DFT results

Ca3Ga2N4 (C2/c), Ga vacancy by r2SCAN with HSE06 band edges (remark: further charges may be stable) -> E_ZPL (electron capture, initial charge -2) 2.10 eV, Franck-Condon shift d_FC for capture of an electron by a center of charge -2 0.65 eV, average phonon energy for electron capture in charge state -2 47 meV, Huang–Rhys factor (lower bound) for electron capture in the -2 charge state 13.7, classical nonradiative multiphonon (NMP) barrier for electron capture in charge state -2 0.82 eV, photoluminescence peak energy for radiative recombination of a conduction-band electron with the defect in charge state -2 1.46 eV
Sc4RuRh3 (I4/mmm) by r²SCAN -> wavelength of the reflectance dip 410 nm, reflectance at the dip 33 %
C6H5AlO6P2 (P2_1/c) by HSE -> computed E_gap 5.0 eV
Ag2GaBS4 (I-4), sulfur on the gallium site (S_Ga) by r2SCAN with HSE06 band edges -> trap level E_t − E_v (1+/0) 0.19 eV, trap depth E_c − E_t (1+/0) 2.62 eV, trap level E_t − E_v (0/1-) 1.02 eV, trap depth E_c − E_t (0/1-) 1.80 eV, trap level E_t − E_v (1-/2-) 1.86 eV, trap depth E_c − E_t (1-/2-) 0.96 eV
KEuSiS4 (P2_1), at 300 K by r²SCAN -> lattice thermal conductivity along the a axis 1.0 W/mK, κ_L,b 0.79 W/mK, κ_ph ∥ c 0.46 W/mK
MnCo2Pt8 (C2/m) by r²SCAN -> ρλ figure of merit along the worst transport axis 17.3 ×10⁻¹⁶ Ω m², degree of transport spin polarisation 37 %
Hf2FeAg (P4/mmm) by r²SCAN (remark: metallic, and in good metals electrons carry most of the heat) -> bulk/shear modulus ratio 3.05, speed of sound (longitudinal) 3.88 km/s, transverse sound velocity 1.85 km/s, mean acoustic wave velocity 2.09 km/s, T_D 238 K, lower limit of lattice thermal conductivity 0.62 W/mK
LiCuAl2Te4 (I-4) by HSE -> computed smallest direct gap 2.58 eV, computed band gap with SOC 2.36 eV
Ba2AgP3 (Fmmm) by r2SCAN+rVV10 -> average Ba Bader charge 1.35 e, average Ag Bader charge -0.17 e, average P Bader charge -0.84 e
Mo5B3 (I4/mcm) by r²SCAN -> V/N 12 A^3/atom
Sr2Mg2P3 (C2/m), at 600 K by r²SCAN -> median free path ℓ of the phonons that carry heat 20 nm, median velocity of the phonons responsible for heat conduction 3.1 km/s, median heat-carrier lifetime 5.1 ps
C8H10N2O3 (Cc) by r2SCAN+rVV10 -> stiffness coefficient c46 1.8 GPa
Tl4UO5 (I4/m) by r²SCAN -> basal-plane hole effective mass 1.1 m_0, hole effective mass along the c axis 0.91 m_0
La3Ir0.75Ta0.25O7 (Cmcm), randomly mixed alloy by r²SCAN -> ΔE_f -3.1 eV/atom
Ni3Fe2Sb(PO4)6 (R3) by r2SCAN+U -> net magnetization 0.1 μB per atom
EuNiIn2 (Cmcm) by r²SCAN -> bulk modulus B_0 60 GPa
La3Cu2Sn2 (Immm) by DFT-LDA (remark: doubtful: it includes the strain energy of another functional's geometry) -> ΔE_f -0.5 eV/atom
LaNiIn (P-62m), neutral Ni vacancy, site 2d at 1/3 2/3 0.5, Ni-rich by r²SCAN -> formation energy before geometry optimization 0.59 eV, change in total magnetic moment 0.0 μ_B
PtAuF6 (C2/c) by r²SCAN -> mean Au spin magnetic moment including the spin polarization it induces 1 μ_B
LaYSe3 (Pnma), at 300 K by r2SCAN+rVV10 -> median velocity of phonons carrying heat along the best-conducting direction 1.8 km/s, τ_median of heat carriers along the axis of largest κ 5.9 ps
ordered Cd0.2Mg0.8S0.8Se0.2 (I-4m2), -4.5% biaxial strain in the (110) plane by r2SCAN+D4 -> energy difference ΔE with respect to the unstrained lattice 17.79 meV/atom, mean biaxial stress (tension positive) -2.841 GPa
ordered ZnTe0.25Se0.75 (P-43m), missing zinc atom (V_Zn) by HSE (remark: further charges may be stable) -> emission FWHM at 300 K for electron capture in charge state -1 0.27 eV
BaScP (P4/nmm) by r2SCAN+rVV10 -> abs(C_Q) for Sc 0.765 MHz, highest Sc NQR frequency 0.164 MHz, phosphorus electric field gradient (V_zz) 1.31 ×10²¹ V/m², asymmetry parameter of the electric field gradient at P 0.00
Sr4Hf3O10 (I4/mmm) by r²SCAN -> electron effective mass m* 0.51 m_0
La2FeRu3 (R-3m) by r²SCAN -> ρλ figure of merit along the worst transport axis 17.5 ×10⁻¹⁶ Ω m², degree of transport spin polarisation -10 %
glassy SiO2–Ta2O5–Sc2O3 (88.3 mol% SiO2, 8.9 mol% Ta2O5, 2.8 mol% Sc2O3) by a learned potential -> mass density ρ_m 3.071 g cm⁻³, number density n 65.476 atoms/nm³, mean coordination of the cations 4.227
F-43m CdS(100) on F-43m InP(100), fit 2 by r2SCAN+rVV10 -> minimum distance across the interface 2.51 Å
SrCuGa (P-62m) by r²SCAN -> unscreened Drude plasma frequency ħω_p 4.34 eV, minimum Drude plasma frequency over polarization directions 4.18 eV, lowest plasmon energy 12.03 eV, −ε′/ε″ (633 nm) 0.40, absorptance averaged over the solar spectrum in the opaque limit 39 %, visible transmittance T_vis at a film thickness of 10 nm 32 %
Cd3BeTe4 (P-43m), Pr on Cd's site by r2SCAN+rVV10 with HSE06 band edges (remark: 4f levels left out) -> trap level E_t − E_v (1+/1-) 1.84 eV, trap depth E_c − E_t (1+/1-) 0.26 eV
Ca3Sc2Sn3 (P63/mcm) by r²SCAN -> modulus of rigidity 32 GPa, Young modulus 79 GPa
SrZnSbO (P3m1) by r2SCAN+rVV10 -> electronic density of states N(E_F) with SO coupling 0.30 per eV per atom
BaAu2SnSeS3 (P1) by HSE -> electronic dielectric constant 6.13, refractive index 2.48, birefringence 0.303, normal-incidence reflectance below the band gap 0.180, electronic polarizability volume 32.1 Å³ per formula unit